With r2SCAN, we obtain for Ba2AcIrO6 (C2/m) a Ba 5p orbital occupancy per atom of 5.8, a normalized first moment of the occupied Ba 5p projected density of states about the VBM of -12.59 eV, an Ac 6d orbital occupancy per atom of 1.2, a normalized first moment of the occupied Ac 6d projected density of states about the VBM of -3.69 eV, an Ac 5f orbital occupancy per atom of 0.6 and a normalized first moment of the occupied Ac 5f projected density of states about the VBM of -3.08 eV.